DFT results

We ran r2SCAN+SOC on CsTlSnCl5Br [#44] and found that its unit cell volume is 559.2 Å³, its number of atoms in the cell is 18 and its volume per atom is 31.06 Å³.

When CaSnS2 [R-3m] is calculated with HSE06+D3, the unit-cell volume (hexagonal axes, 12 atoms) is 278.2 Å³.